Task: estimate the r2SCAN meta-GGA result for the barium gold oxide BaAuO2 (C2/m, no. 12).
Answer: S_vib(50 K) 20.8 J/(mol K), S_vib(100 K) 49.6 J/(mol K), S_vib(200 K) 93.6 J/(mol K), S_vib(298 K) 125.6 J/(mol K), S_vib(600 K) 189.6 J/(mol K) and S_vib(1000 K) 239.2 J/(mol K)

Task: estimate the r2SCAN+rVV10 result for the copper gallium aluminum telluride Cu2GaAlTe4 (I-4, no. 82).
Answer: S_vib(50 K) 47.2 J/(mol K), S_vib(100 K) 122.4 J/(mol K), S_vib(200 K) 233.6 J/(mol K), S_vib(298 K) 307.2 J/(mol K), S_vib(600 K) 442.4 J/(mol K) and S_vib(1000 K) 544.0 J/(mol K)

Q: What does r2SCAN+U give for alpha-FeO(OH)?
A: The S_vib(50 K) is 1.6 J/(mol K), the S_vib(100 K) is 9.2 J/(mol K), the S_vib(200 K) is 31.6 J/(mol K), the S_vib(298 K) is 53.2 J/(mol K), the S_vib(600 K) is 104.0 J/(mol K) and the S_vib(1000 K) is 147.6 J/(mol K).
Measurements on FeO(OH) (Pnma) find a standard entropy of 60.38 J/(mol K) (goethite, 298.15 K).

Task: estimate the r2SCAN+U result for Fe2SiO4 (R-3, no. 148).
Answer: S_vib(50 K) 4.2 J/(mol K), S_vib(100 K) 22.4 J/(mol K), S_vib(200 K) 71.4 J/(mol K), S_vib(298 K) 116.2 J/(mol K), S_vib(600 K) 216.3 J/(mol K) and S_vib(1000 K) 300.3 J/(mol K)
In the lab, Fe2SiO4 (fayalite, Pnma) shows a standard entropy of 35.4 cal/(mol K) (298 K).